HfZrSi2As2 in P4mm, No. 99 by PET-OMAD-S (machine-learned potential) => cell volume (6 atoms) 104.9 Å³
YScSi in I4/mmm, No. 139 by r2SCAN meta-GGA => cell volume 274.8 Å³, number of formula units Z 4
YCu2Sb2 in Cmcm by r2SCAN+rVV10 => cell volume (20 atoms) 405.6 Å³, volume per atom 20.28 Å³
YInAl6O12 in P1, No. 1 by r2SCAN meta-GGA => cell volume 215.4 Å³, number of formula units Z 1
Sr2Mg2ZnHg3Si4 in Cm, No. 8 by WC => cell volume 511.8 Å³, number of atoms in the cell 24
Fe3Pd3Pt2 in Pmmm, No. 47 by r2SCAN meta-GGA => cell volume (Z = 1) 113.3 Å³
Ag2CoSn3Se8 in R-3m, No. 166 by r2SCAN meta-GGA => cell volume (hexagonal axes, Z = 3) 1025 Å³, volume per atom 24.40 Å³
Na2HgBr4 in Cmmm, No. 65 by SCAN => cell volume (Z = 2) 406.6 Å³
ZrMoCl4 in P2/m, No. 10 by DFT-LDA => cell volume 112.9 Å³, number of atoms in the cell 6
tetragonal PbTiO3 by r2SCAN meta-GGA => cell volume (5 atoms) 66.20 Å³, volume per atom 13.24 Å³
Ge5Si in I-4m2 by GFN1-xTB (tight binding) => cell volume (12 atoms) 287.2 Å³
Tl4InI5 in Immm, No. 71 by GGA-PBEsol => cell volume (Z = 2) 810.3 Å³
GeAs4Se4 in P-3m1 by r2SCAN+rVV10 => cell volume (9 atoms) 204.0 Å³
Ag in Fm-3m, No. 225 by PET-OMAD-S (machine-learned potential) => cell volume 66.42 Å³, number of atoms in the cell 4
InPO4·H2O in P-1, No. 2 by r2SCAN meta-GGA => cell volume (18 atoms) 185.9 Å³
CdZn3O4 in Pm, No. 6 by GGA-PBEsol => cell volume (8 atoms) 102.8 Å³, volume per atom 12.85 Å³
NbVO5 in Pmn2_1, No. 31 by PET-MAD-S 1.6+D3(BJ) (machine-learned potential) => cell volume 182.6 Å³, number of atoms in the cell 14, volume per atom 13.04 Å³
MnCoPtAl in F-43m by r2SCAN+rVV10 => cell volume 209.7 Å³, number of atoms in the cell 16
V9As in P4/m, No. 83 by GGA-PBEsol => cell volume 129.9 Å³, number of formula units Z 1, volume per atom 12.99 Å³
BeCdZn2Te4 in P-4m2 by PET-OMat-S (machine-learned potential) => cell volume (8 atoms) 234.3 Å³
TaVPt6 in P4/mmm, No. 123 by r2SCAN meta-GGA => cell volume 122.6 Å³, number of formula units Z 1, volume per atom 15.33 Å³
YPbSn in Cmcm, No. 63 by r2SCAN meta-GGA => cell volume 330.7 Å³, number of atoms in the cell 12
W2NbGe2Si4 in C2/m by GGA-PBEsol => cell volume (Z = 2) 256.0 Å³
TiS2 in R-3m by DFT-LDA => cell volume (hexagonal axes, Z = 3) 173.5 Å³
FeSnPb2O6 in R3, No. 146 by r2SCAN+rVV10 => cell volume (hexagonal axes, Z = 3) 459.0 Å³
Pb2In2Si2O9 in Pna21 by r2SCAN meta-GGA => cell volume 860.4 Å³, number of formula units Z 4
Au4Zn in I4/m, No. 87 by GGA-PBE => cell volume (Z = 2) 173.5 Å³
Pb2SnI6 in R-3m, No. 166 by r2SCAN+rVV10 => cell volume (hexagonal axes) 1129 Å³, number of formula units Z 3
V5Al2C3 in R-3m, No. 166 by r2SCAN meta-GGA => cell volume (hexagonal axes, Z = 3) 337.8 Å³
PtIn2 in C2/m, No. 12 by r2SCAN meta-GGA => cell volume (12 atoms) 250.8 Å³
La2Rh15In2 in R-3m, No. 166 by r2SCAN meta-GGA => cell volume (hexagonal axes) 943.4 Å³, number of atoms in the cell 57
SnSb in P4/mmm by GGA-PBE => cell volume (2 atoms) 59.36 Å³, volume per atom 29.68 Å³